PBE+D3(BJ) gives In2GaP2As [P3m1] a unit cell volume (6 atoms) of 149.5 Å³.